Calculated properties

Q: What does r2SCAN give for TlScMo2O8 in P-3m1?
A: The shear elastic modulus is 19.1 GPa, the Young's modulus is 49.1 GPa, the Poisson's ratio ν is 0.29, the density ρ is 4.35 g/cm3, the bulk modulus −V(∂P/∂V) is 33.1 GPa and the elastic anisotropy (universal index) is 0.95.

Q: What does r2SCAN give for Na2Ga2SiS6 in Fdd2?
A: The hole effective mass along the a axis is 0.93 m_e, the m_h* (∥ c) is 1.3 m_e and the effective mass of holes in the b direction is 3.0 m_e.

Task: estimate the r2SCAN result for Cu2ZnB2O6 in P21/c.
Answer: electron effective mass along b 9.4 m_e and electron effective mass at 18° from [101] 12 m_e

Q: What does r2SCAN give for MgNi2Sn2 in Pmmn?
A: The Drude plasma energy ħΩ_p is 5.15 eV, the Fermi velocity v_F (rms) is 6.92 ×10⁵ m/s, the ρλ is 13.4 ×10⁻¹⁶ Ω m², the minimum plasma energy ħω_p is 3.68 eV, the max. plasma freq. is 5.85 eV and the product of bulk resistivity and mean free path (ρ_0λ) along the optimal axis is 10.5 ×10⁻¹⁶ Ω m².

Q: What does r2SCAN give for KNa2POS3 in Cm (under biaxial strain of +4.5% in the (001) plane)?
A: The lattice parameter along the a axis is 8.097 Å, the lattice parameter b is 9.987 Å, the length of lattice vector c is 5.648 Å, the density ρ is 2.146 g/cm3, the average nearest-neighbor distance is 2.118 Å and the shortest O nearest-neighbour distance is 1.531 Å.

Task: estimate the r2SCAN result for AuBiAs2 in C2/m.
Answer: width of the hyperbolic frequency range 0.00 eV and mean imaginary part of the interband dielectric function from 800 to 2500 nm 30

Q: What does r2SCAN+rVV10 give for RaHgBr4 in I41/amd?
A: The first-neighbor distance r(Hg–Br) is 2.63 Å and the first-neighbor distance r(Ra–Br) is 3.34 Å.

Task: estimate the r2SCAN+rVV10 result for NiAgBi2 in P-3m1.
Answer: magnetization M 0.00 μ_B/atom

Task: estimate the HSE06 result for CdIn2GeAs4 in I-4.
Answer: computed minimum direct band gap 0.10 eV

Q: What does r2SCAN give for Ra2Am(BO3)2 in C2/m?
A: The Drude plasma energy ħΩ_p is 0.47 eV, the Fermi velocity v_F (rms) is 1.50 ×10⁵ m/s, the ρλ is 548 ×10⁻¹⁶ Ω m², the minimum plasma energy ħω_p is 0.40 eV, the max. plasma freq. is 0.50 eV and the product of bulk resistivity and mean free path (ρ_0λ) along the optimal axis is 333 ×10⁻¹⁶ Ω m².

Task: estimate the r2SCAN+rVV10 result for Y7PdSe5 in Cmcm.
Answer: mean atoms-in-molecules (AIM) charge on Y 1.57 e, mean atoms-in-molecules (AIM) charge on Pd -2.74 e and mean atoms-in-molecules (AIM) charge on Se -1.65 e

Q: What does PBEsol give for Sn7Si2C3 in P3m1?
A: The electronic density of states near the Fermi level (within about 0.4 eV) is 0.405 states/eV per atom.

Task: estimate the HSE06 result for MgCd3S2Se2 in R3m (remark: without LO-TO splitting).
Answer: top zone-centre optical mode 360 cm-1

Task: estimate the r2SCAN+U result for Co3Ti(PO4)4 in Pm.
Answer: mean atoms-in-molecules (AIM) charge on Co 1.73 e, mean atoms-in-molecules (AIM) charge on Ti 2.45 e, mean atoms-in-molecules (AIM) charge on P 3.87 e and mean atoms-in-molecules (AIM) charge on O -1.45 e

Task: estimate the r2SCAN result for CaLaCu3 in Cmcm.
Answer: compression modulus 52 GPa

Q: What does r2SCAN+U give for Na2CeUCl8 in P2/m?
A: The E_above_hull is 66 meV per atom and the density ρ is 3.28 g/cm3.